formula & symmetry & system & method & result \\
\hline
Bi$_{2}$Te$_{3}$ & R$\bar{3}$m & nanosheet, 3L & PBE+D3 & cleaving energy 0.36 J/m2 \\
ordered WGe$_{0.5}$Si$_{1.5}$ & P4mm & - & PBE & cell volume per atom 14.1 A^3/atom \\